First-principles data

Formula & Symmetry & Theory & Result \\
\hline
strontium manganese rhodium arsenide Sr$_2$MnRh$_3$As$_4$ & P-4m2, no. 115 & r²SCAN & elastic stiffness constant C$_{11}$ 152 GPa; elastic stiffness constant C$_{12}$ 62.0 GPa; elastic stiffness constant C$_{13}$ 83.7 GPa; elastic stiffness constant C$_{33}$ 142 GPa; elastic stiffness constant C$_{44}$ 49.3 GPa; elastic stiffness constant C$_{66}$ 25.8 GPa \\
C$_{18}$H$_{20}$N$_2$Se$_2$ & P-1, no. 2 & r²SCAN+rVV10 & elastic stiffness constant C$_{24}$ -0.4 GPa; elastic stiffness constant C$_{25}$ -1.1 GPa; elastic stiffness constant C$_{26}$ -4.0 GPa; elastic stiffness constant C$_{34}$ 3.0 GPa; elastic stiffness constant C$_{35}$ -4.5 GPa; elastic stiffness constant C$_{36}$ -0.4 GPa \\
RbMgCO$_3$F & P-62m, no. 189 & r²SCAN & elastic stiffness constant C$_{11}$ 140 GPa; elastic stiffness constant C$_{12}$ 63.0 GPa; elastic stiffness constant C$_{13}$ 33.3 GPa; elastic stiffness constant C$_{33}$ 110 GPa; elastic stiffness constant C$_{44}$ 20.2 GPa \\
SnZnAsP & Cc, no. 9 & r²SCAN & elastic stiffness constant C$_{44}$ 51.8 GPa; elastic stiffness constant C$_{55}$ 51.9 GPa; elastic stiffness constant C$_{66}$ 26.1 GPa; elastic stiffness constant C$_{15}$ 0.1 GPa; elastic stiffness constant C$_{25}$ 0.2 GPa; elastic stiffness constant C$_{35}$ 0.2 GPa \\